Computed values

* Ir7Mn [Fm-3m]: HSE06 (remark: not the ground state) total magnetic moment per atom 0.6 μ_B/atom
* BaCuTeF [P4/nmm]: r2SCAN + SOC (remark: The undoped crystal's own electrons and holes change the coefficient by 10 μV/K or more up to 10¹⁸ per cm³ at 900 K, and the second set's often at heavier doping and lower temperature too. Those values hang on the gap, and on giving electrons and holes the same relaxation time. r2SCAN usually makes a gap too narrow. HSE06 gives these bands a gap of 1.72 eV) intrinsic thermopower at 600 K with a scattering rate proportional to the density of states -769 uV/K, intrinsic thermopower at 900 K with a scattering rate proportional to the density of states -548 uV/K
* Mn2SbBi [R-3m], constrained to the Sc2SbBi lattice: PBEsol aggregate compressional wave velocity VP 2.701 km s⁻¹, vt (polycrystal) 1.523 km s⁻¹, Debye temperature from elastic constants 171.8 K
* AlMn2Si [I4mm]: RPA@r2SCAN formation energy from the elements -0.2 eV per atom
* Mg2ScLa3 [Cmmm]: r2SCAN local magnetic moment on Sc 0.10 μ_B
* wurtzite boron nitride, -1.2% axial strain in the [11-20] direction: HSE06 calculated energy gap 6.4 eV; vs measured: unstrained BN (phase not stated): band gap = 5.9 eV (298 K)
* R-3m SnSb2Te4 (0001)/C2/m HgCdO2 (010): r2SCAN+rVV10 with HSE06 band edges valence band lineup (SnSb2Te4 measured from HgCdO2) 1.10 eV, conduction band lineup (SnSb2Te4 measured from HgCdO2) -0.53 eV
* Co2In2Si3 [R-3m]: r2SCAN (remark: the magnetic order is undecided) total magnetic moment per atom 0.0 μ_B/atom
* ThRb2Te3 [C2/m]: r2SCAN+rVV10 thorium electric field gradient (Vzz) -0.75 ×10²¹ V/m², Th quadrupolar asymmetry parameter ηQ 0.95, Th NQCC (absolute value) 56.4 MHz, highest ν_NQR(Th) 15.0 MHz
* Hg2Ti4N [Fd-3m]: r2SCAN+rVV10 modulus of rigidity (G) 55 GPa, elastic modulus 146 GPa
* Sr12Ti8O27 [P-1]: r2SCAN+U shifted to the HSE06 gap calculated absorption edge offset above Eg 0.22 eV, direct absorption onset at α = 10 μm⁻¹ 0.99 eV, α_dir(589 nm) 0.90 per μm, maximum theoretical PV efficiency for a 0.5-micrometer-thick absorber (direct absorption only) 16.8 %
* Ga3Zn6La2 [P-62m]: r2SCAN La 5d orbital occupancy per atom 2.5, occupied La 5d band centre relative to EF -2.17 eV, La 4f orbital occupancy per atom 0.2, occupied La 4f band centre relative to EF -1.37 eV, Zn 3d orbital occupancy per atom 10, occupied Zn 3d band centre relative to EF -7.34 eV
* NdTbGaAlO6 [P-1]: r2SCAN ε(0) 19
* ZnS (zinc sulfide) [P3m1]: r2SCAN upper limit of the phonon spectrum 343 cm-1, highest zone-centre LO frequency 343 cm-1, arithmetic mean of the phonon frequencies 213 cm-1, Debye temperature from the mean phonon frequency 409 K, width of the largest phonon bandgap 65 cm-1, zero-point energy correction 39.6 meV atom⁻¹; vs measured: ZnS (phase not stated): Debye temperature = 315 K (calorimetric, low-temperature limit); ZnS (zincblende, F-43m): zone-centre LO phonon = 350 cm⁻¹ (298 K, Raman scattering)
* C12H10Cl2N4Zn [C2/c]: r2SCAN+rVV10 modulus of rigidity (G) 4.4 GPa, elastic modulus 12.1 GPa, Poisson coefficient 0.39, calculated density 1.76 g/cm3, B 16.9 GPa, A^U 3.7
* La2C3N6 [R-3c]: r2SCAN cell volume per atom 19 Å³ per atom